{"compound": "orthorhombic Y3Cu2Ga", "space_group": "#63", "method": "DFT (r2SCAN)", "volume of the conventional unit cell [Å³]": 535.4, "number of atoms in the cell": 24}
{"compound": "orthorhombic YGe3N5", "space_group": "#33", "method": "DFT (r2SCAN)", "unit cell volume [Å³]": 481.0, "number of atoms in the cell": 36, "volume per atom [Å³]": 13.36}
{"compound": "monoclinic SrPbBr4", "space_group": "#10", "method": "rVV10", "cell volume V (6 atoms) [Å³]": 215.4, "volume per atom [Å³]": 35.90}
{"compound": "Ba5SrLa2Sn8", "space_group": "I4/mmm", "method": "HSE12", "unit cell volume [Å³]": 1143, "number of formula units Z": 2}
{"compound": "tetragonal cobalt metaphosphate", "space_group": "#136", "method": "DFT (PBEsol)", "unit cell volume [Å³]": 146.2, "number of formula units Z": 2, "volume per atom [Å³]": 8.123}
{"compound": "trigonal KNiO6I", "space_group": "#149", "method": "DFT (PBEsol)", "unit cell volume (Z = 1) [Å³]": 129.4}
{"compound": "tetragonal Ta2MnB2", "space_group": "#127", "method": "r2SCAN+rVV10", "conventional cell volume (10 atoms) [Å³]": 111.2}
{"compound": "chalcopyrite-type zinc tin antimonide", "method": "PET-OMAD-S (machine-learned potential)", "conventional cell volume (16 atoms) [Å³]": 495.1}
{"compound": "orthorhombic CaMg5Ag2", "space_group": "#71", "method": "DFT (r2SCAN)", "unit cell volume (Z = 2) [Å³]": 367.4}
{"compound": "orthorhombic In3GaP3Sb", "space_group": "#38", "method": "hybrid DFT (HSE06)", "volume of the unit cell (16 atoms) [Å³]": 422.8}
{"compound": "monoclinic Fe2Ir", "space_group": "#12", "method": "DFT (r2SCAN)", "cell volume V (12 atoms) [Å³]": 154.4, "volume per atom [Å³]": 12.87}
{"compound": "rhombohedral chromium aluminum carbide", "space_group": "#160", "method": "DFT (PBEsol)", "volume of the conventional unit cell (hexagonal axes) [Å³]": 129.6, "number of formula units Z": 3}
{"compound": "cubic krypton", "space_group": "#225", "method": "rVV10", "volume of the conventional unit cell [Å³]": 167.5, "number of atoms in the cell": 4}
{"compound": "TiNbN2", "space_group": "P4/mmm", "method": "DFT (PBEsol)", "unit cell volume (4 atoms) [Å³]": 39.79}
{"compound": "Li4Ni3Fe3W2O16", "space_group": "Cm", "method": "r2SCAN+U", "cell volume V (56 atoms) [Å³]": 574.0, "volume per atom [Å³]": 10.25}
{"compound": "Sn5Ge3Si2", "space_group": "Cm", "method": "DFT (PBEsol)", "unit-cell volume [Å³]": 565.7, "number of formula units Z": 2, "volume per atom [Å³]": 28.29}
{"compound": "rhombohedral NaCrSe2", "space_group": "#166", "method": "DFT (PBE)", "volume of the conventional unit cell (hexagonal axes, 12 atoms) [Å³]": 253.1}
{"compound": "rhombohedral Al5PAsSb3", "space_group": "#160", "method": "DFT (r2SCAN)", "volume of the conventional unit cell (hexagonal axes) [Å³]": 786.6, "number of atoms in the cell": 30}
{"compound": "tetragonal Mg2RuAg", "space_group": "#123", "method": "HSE12s", "volume of the conventional unit cell (4 atoms) [Å³]": 64.10}
{"compound": "Ba2PbSnH8", "space_group": "P4mm", "method": "PBE+D3(BJ)", "unit cell volume (Z = 1) [Å³]": 187.6, "volume per atom [Å³]": 15.63}
{"compound": "NbTaGe2", "space_group": "Pmm2", "method": "PW91", "cell volume (4 atoms) [Å³]": 68.63}
{"compound": "monoclinic InGa2Al2As5", "space_group": "#8", "method": "PET-OMat-S (machine-learned potential)", "unit-cell volume (20 atoms) [Å³]": 495.1}
{"compound": "Na2Ta2S5O", "space_group": "I4/mmm", "method": "DFT (PBE)", "volume of the conventional unit cell [Å³]": 408.8, "number of formula units Z": 2, "volume per atom [Å³]": 20.44}
{"compound": "Ba2SrSc2O6", "space_group": "I4/mmm", "method": "DFT (r2SCAN)", "cell volume V [Å³]": 351.3, "number of formula units Z": 2}
{"compound": "TcMn6Ir6", "space_group": "Pmmm", "method": "DFT (r2SCAN)", "volume of the unit cell (26 atoms) [Å³]": 359.6, "volume per atom [Å³]": 13.83}
{"compound": "Ge3Sn", "space_group": "P3m1", "method": "PET-OMAD-S (machine-learned potential)", "volume of the unit cell [Å³]": 204.5, "number of formula units Z": 2}
{"compound": "cubic Ti2MnAl", "space_group": "#225", "method": "DFT (r2SCAN)", "volume of the conventional unit cell (Z = 4) [Å³]": 233.0, "volume per atom [Å³]": 14.56}
{"compound": "ScMo2Cr", "space_group": "P2/m", "method": "SevenNet-0 (machine-learned potential)", "unit cell volume (Z = 1) [Å³]": 65.19}
{"compound": "orthorhombic CdZn2Sb3", "space_group": "#58", "method": "DFT (r2SCAN)", "unit cell volume (Z = 4) [Å³]": 657.6}
{"compound": "orthorhombic YScZn10", "space_group": "#47", "method": "DFT (r2SCAN)", "volume of the conventional unit cell (Z = 1) [Å³]": 193.0}
{"compound": "trigonal GaAl2AsSb2", "space_group": "#156", "method": "PET-OMAD-S (machine-learned potential)", "conventional cell volume [Å³]": 160.8, "number of atoms in the cell": 6, "volume per atom [Å³]": 26.79}
{"compound": "AgGa4AlTe8", "space_group": "P-42m", "method": "DFT (PBEsol)", "unit cell volume (Z = 1) [Å³]": 422.5, "volume per atom [Å³]": 30.18}